{"formula": "La5Pd2Sb", "sg": "I4/mcm, no. 140", "xc": "r²SCAN", "cell volume V (32 atoms) [Å³]": 954.9}